DFT results

Within HSE06+BSE, ordered Ba0.5Sr0.5ZrO3 (No. 44) (at the lattice parameters of BaSrPb2O6) is found to have an electron–hole binding energy of the lowest direct excitonic state of 0.496 eV and a refractive index at λ = 589 nm from the Bethe–Salpeter equation of 2.222.

Within HSE06+BSE, SSeSi (No. 9) (at the lattice parameters of GeSSe) is found to have an electron–hole binding energy of the lowest direct excitonic state of 0.474 eV, an energy of the lowest optically active exciton of 3.350 eV and a refractive index at λ = 589 nm from the Bethe–Salpeter equation of 2.563.